At the r2SCAN+rVV10 level, CLu2Pb (P6_3/mmc, no. 194) shows a current spin polarization (I_maj − I_min)/(I_maj + I_min) of 0.0 %, a square root of the Fermi-surface average of v_F² of 6.18 10⁵ m/s, a smallest principal plasma frequency of 1.24 eV, a resistivity × mean free path (ρλ) of 20.1 10⁻¹⁶ Ω m², a ρλ along the best axis of 14.0 10⁻¹⁶ Ω m² and a ρ × λ (worst-case axis) of 174.4 10⁻¹⁶ Ω m².
At the r²SCAN level, Cd4CsRh2 (P4/mmm, no. 123) shows a current spin polarization (I_maj − I_min)/(I_maj + I_min) of 0.0 %, a smallest principal plasma frequency of 2.27 eV, an ωp (maximum over directions) of 3.85 eV, a resistivity × mean free path (ρλ) of 24.0 10⁻¹⁶ Ω m², a ρλ along the best axis of 19.9 10⁻¹⁶ Ω m² and a ρ × λ (worst-case axis) of 41.2 10⁻¹⁶ Ω m².